Simulation summary

Calculations on Ge3 S3 Se1 Sn3 Te2 in Cm with LDA (remark: doubtful: it includes the strain energy of another functional's geometry) yield a ΔE_mix vs. R3m SnGeSTe and R3m SnGeSSe of 2.181 meV atom⁻¹.